DFT results

compound & symmetry & functional & B$_{0}$ [GPa] \\
\hline
CsHO$_{10}$P$_{3}$V & C2/c & r2SCAN+U & 56 \\